First-principles data

* triclinic Al1 Cu5 La12 S19 Se9 Si3 (space group P1): rev-vdW-DF2 formation energy from the elements -1.63 eV atom⁻¹
* C14H24N2NiO15P4 (space group C2/c): r2SCAN largest on-site spin moment 1.685 μ_B
* a-(SnO$_2$)$_{0.7}$(ZnO)$_{0.3}$: r2SCAN+rVV10 (remark: a learned potential made the glass; this method failed its lab check; its conductivities tend to be low) Allen-Feldman thermal conductivity at 600 K 0.930 W/m·K
* tetragonal Si1 Ti8 (space group I4/mmm): WC computed bandgap energy 0.00 eV
* monoclinic K3 Np1 S6 Sn2 (space group C2/m): HSE06 computed bandgap energy 0.00 eV
* hexagonal Ge3 Lu5 (space group P6$_3$/mcm): r2SCAN abs. cross section per particle volume (small sphere in water, 400–700 nm) 13 μm²/μm³, abs. cross section per particle volume (small sphere in water, 700–1350 nm) 4.7 μm²/μm³
* hexagonal P3 Sm1 Zn3 (space group P6$_3$/mmc): r2SCAN (remark: has imaginary modes) electronic part of the relative permittivity (ε$_{el}$) 12.4, refractive index n 3.53, n$_{max}$ − n$_{min}$ 0.050, sub-gap reflectivity R 0.312, electronic dipole polarizability 26.1 Å³ per formula unit, ω$_{LO}$,max 359 1/cm
* V6GaSn (space group Amm2): r2SCAN principal component of the electric field gradient at the gallium site 1.28 ×10²¹ V/m², asymmetry parameter η of the Ga EFG tensor 0.23, magnitude of the Ga quadrupole coupling constant 5.27 MHz, highest ν$_{NQR}$(Ga) 2.66 MHz, principal component of the electric field gradient at the tin site -0.37 ×10²¹ V/m², asymmetry parameter η of the Sn EFG tensor 0.52
* monoclinic CrSiF$_6$·4H$_2$O (space group P2$_1$/c): r2SCAN+U+rVV10 hole mass 15° off the ab-plane normal 27 m0
* (001) monoclinic Al6 O12 Te1 surface (space group C2/m): r2SCAN E$_{surf}$ 1.21 J m⁻²
* monoclinic S3 Se2 Sr6 Te1 (space group C2/m): r2SCAN+rVV10 hole effective mass along [010] 0.30 m0, m$_h$* along c 1.2 m0, hole effective mass along a* 3.8 m0
* hexagonal Dy(10-11)/orthorhombic YSi(001) interface: r2SCAN+rVV10 ideal work of separation 2.03 J m⁻², minimum interfacial distance 2.79 Å, contact potential difference (CPD) 0.0844 eV